{"formula": "Li2SrHfCl8", "sg": "No. 2", "xc": "r²SCAN+rVV10", "nearest neighbours (Li–Cl) [Å]": 2.32, "nearest neighbours (Hf–Cl) [Å]": 2.43, "nearest neighbours (Sr–Cl) [Å]": 2.83}
{"formula": "Sc3Y2GaN6", "sg": "P-6m2", "xc": "DFT (PBEsol)", "formation energy [eV per atom]": -1.5}
{"formula": "KSn2Br5", "sg": "No. 140", "xc": "r²SCAN+rVV10", "shear modulus [GPa]": 10.3, "Young's modulus [GPa]": 25.5, "Poisson ratio": 0.25, "density [g/cm³]": 4.56, "hydrostatic bulk modulus [GPa]": 16.5, "universal anisotropy index": 0.26}
{"formula": "LaYO2Te", "sg": "No. 107", "xc": "r²SCAN + spin-orbit coupling", "undoped Seebeck coefficient with scattering by density of states (900 K) [μV/K]": 710}